Calculated properties

[PBEsol+SOC] Ni-Cd-In compound Ni9CdIn2 (space group P-3m1): electronic density of states near the Fermi level (within about 0.4 eV) = 1.240 states/eV per atom, highest spin magnetic moment among all atomic sites = 0.328 μB, max. abs. orbital moment on a single atom = 0.031 μB
[r²SCAN with HSE06 band edges] Cu2HgIn2S5 (space group Cm), In vacancy, site 2a at 0.79 0 0.81, in the growth that favours it most (remark: further charges may be stable): formation energy for E_F in the middle of the band gap = 1.83 eV
[r2SCAN] low-temperature phase manganese bismuthide (space group P6_3/mmc): closest Mn–Bi contact distance = 2.91 Å
[HSE06] titanium zirconium nitride (Ti4ZrN4) (space group I4/m), -3% (001) biaxial strain: energy relative to the unstrained structure = 33.59 meV atom⁻¹, ⟨σ_∥⟩ (tension positive) = -16.66 GPa
[LDA] iridium monoboride (space group P-6m2): lowest zone-center optical phonon frequency (negative if imaginary) = 432.6 cm-1
[LDA] tantalum monoarsenide (space group P-6m2): electronic density of states near the Fermi level (within about 0.2 eV) = 0.142 states/eV per atom, mean Fermi velocity ⟨v_F⟩ = 3.828 10⁵ m/s
[r2SCAN] ZrMn11B (space group P1): zirconium electric field gradient (V_zz) = 2.86 ×10²¹ V/m², η of the EFG at Zr = 0.38, modulus of the zirconium nuclear quadrupole coupling e²Qq/h = 12.2 MHz, highest zero-field quadrupole resonance frequency of the Zr nuclei = 3.55 MHz, boron electric field gradient (V_zz) = -0.96 ×10²¹ V/m², η of the EFG at B = 0.78
[r2SCAN] germanium(IV) oxide (space group I-42d), at T = 300 K: median mean free path of heat carriers = 23 nm, median group velocity of heat-carrying phonons = 2.9 km s⁻¹, median heat-carrier lifetime = 8.2 ps
[PBEsol] La2Cu4Zn3Ga (space group P-4m2), neutral Ga interstitial, 30-atom cell, from the pure elements: energy of formation = 0.46 eV
[HSE06] D022 tantalum trialuminide (space group I4/mmm), shear strain of +0.75% between the [100] and [001] directions (remark: without LO-TO splitting): maximum zone-center phonon frequency (no LO-TO splitting) = 364 cm-1
[r²SCAN+rVV10] cesium sodium cadmium bromide (Cs3Na3CdBr8) (space group R-3m): cesium electric field gradient (V_zz) = -12.4 ×10²¹ V/m², η of the EFG at Cs = 0.26, modulus of the cesium nuclear quadrupole coupling e²Qq/h = 1.03 MHz, highest zero-field quadrupole resonance frequency of the Cs nuclei = 0.218 MHz, sodium electric field gradient (V_zz) = 0.30 ×10²¹ V/m², η of the EFG at Na = 0.01
[r²SCAN+rVV10] americium diiodide (space group P2_1/c), at T = 300 K: third-order anharmonic force in classically sampled thermal configurations as a percent of the harmonic force = 24, 100 × τ_4ph⁻¹/τ_total⁻¹ for heat-carrying modes = 9, percentage of lattice thermal conductivity from wave-like tunnelling = 15
[r²SCAN+U] CsPuO2(CO3) (space group P6_3/mmc): calculated smallest direct gap = 2.92 eV, calculated band gap in the presence of spin-orbit coupling = 2.45 eV
[r2SCAN] aluminum chromium sulfide (Al2CrS4) (space group P-1), at T = 300 K: median mean free path of heat carriers = 4.7 nm, median group velocity of heat-carrying phonons = 3.0 km s⁻¹, median heat-carrier lifetime = 1.7 ps
[r2SCAN] Sc-Pd-Zn compound ScPd2Zn10 (space group Fmmm): Drude plasma energy ħΩ_p = 5.37 eV, rms Fermi velocity ⟨v_F²⟩^(1/2) = 6.49 ×10⁵ m/s, ρλ = 12.0 ×10⁻¹⁶ Ω m², minimum plasma frequency = 5.26 eV, maximum plasma frequency = 5.43 eV, best-axis ρλ = 11.0 ×10⁻¹⁶ Ω m²
[r2SCAN] strontium borophosphate (space group P3_121): α_e = 2.86, binding energy of the electron polaron = 174 meV, electron effective mass including polaronic renormalisation = 0.89 m_e, Fröhlich α (holes) = 5.78, ⟨ħω_LO⟩ = 58 meV
[r2SCAN] Sr-Rh-Ir-Sn compound Sr2Rh3IrSn4 (space group P-4m2): density of states at the Fermi level = 0.48 per eV per atom
[r²SCAN with HSE06 band edges] strontium magnesium hydride (Sr2MgH6) (space group P-3m1), chromium incorporated on the magnesium sublattice (CrMg), in equilibrium with the host's decomposition products: defect formation energy at the valence band maximum (q = +4) = -4.91 eV, defect formation energy at the valence band maximum (q = +3) = -3.51 eV, defect formation energy at the valence band maximum (q = +2) = -2.06 eV, defect formation energy at the valence band maximum (q = +1) = -1.54 eV, defect formation energy at the valence band maximum (q = 0) = 1.14 eV, defect formation energy at the valence band maximum (q = -1) = 4.39 eV
[r²SCAN+U] Co8O2(AsO6)(AsO4)2 (space group C2/m): bulk modulus = 136 GPa
[vdW-DF2] Ir-Sn compound IrSn8 (space group P-62m): electronic density of states near the Fermi level (within about 0.2 eV) = 0.645 states/eV per atom
[r²SCAN with HSE06 band edges] lithium triniobate (space group Cmcm), oxygen vacancy (VO), Wyckoff position 4c at (0, 0.92, 0.25), growth conditions giving the defect its lowest formation energy (remark: further charges may be stable): formation energy for E_F in the middle of the band gap = -0.53 eV
[r²SCAN+U] chromium titanium fluoride (CrTi2F9) (space group C2): Curie point = 53 K, T_MF = 88 K, Weiss constant θ = -55 K, bandwidth of the spin-wave dispersion = 57 meV, quadratic spin-wave dispersion coefficient = 250 meV Å², exchange stiffness = 0.56 pJ/m
[r²SCAN+U] sodium scandium plutonium bromide (NaScPuBr6) (space group P-31c): E above hull = 10 meV atom⁻¹, ρ = 4.52 g/cm^3
[r²SCAN with HSE06 band edges] silver copper oxide (AgCu3O2) (space group R-3m), silver vacancy (VAg), growth conditions most conducive to defect formation: defect formation energy at the valence band maximum (q = 0) = 1.36 eV, defect formation energy at the valence band maximum (q = -1) = 1.48 eV
[r²SCAN+rVV10] amorphous Si30Ge12Te58 (remark: a learned potential made the glass; its conductivities tend to be high): Cahill-Pohl minimum thermal conductivity at 300 K = 0.28 W/(m·K), high-temperature limit of the Cahill-Pohl minimum thermal conductivity = 0.28 W/(m·K), longitudinal elastic wave speed = 2.50 km s⁻¹, transverse acoustic velocity = 1.38 km s⁻¹
[r2SCAN] α-Sr2GeN2: L* value = 53, color coordinate a* = 1, b* value = -6, C* (CIELAB color) = 7
[WC] yttrium thallium selenide (YTlSe2) (space group P6_3/mmc): electron effective mass m* = 0.39 m_e
[r²SCAN+D3(BJ)] Lu2Y2GaN5 (space group R-3m): mean atomic volume = 12.9 A^3/atom
[r2SCAN] La-Rh-Ga compound La2Rh2Ga (space group Immm): average interband contribution to Im(ε) in the 800–2500 nm range = 33
[r²SCAN with HSE06 band edges] Ag10Si3S11 (space group P-1), sulfur self-interstitial (S_i), growth conditions most conducive to defect formation: defect formation energy at the valence band maximum (q = 0) = 0.64 eV, defect formation energy at the valence band maximum (q = -2) = 4.55 eV
[r2SCAN] BaRh6Ge3Si (space group P-6m2): occupation n_5p per Ba atom = 5.9, occupied Ba 5p band center relative to the Fermi level = -12.85 eV, occupation n_4d per Rh atom = 8.4, occupied Rh 4d band center relative to the Fermi level = -2.53 eV, occupation n_4s per Ge atom = 1.4, occupied Ge 4s band center relative to the Fermi level = -9.00 eV
[r2SCAN] Ca-Au-Zn-Ga compound CaAu4ZnGa2 (space group R-3m): bulk resistivity times mean free path along the axis where the product is largest = 26.8 ×10⁻¹⁶ Ω m²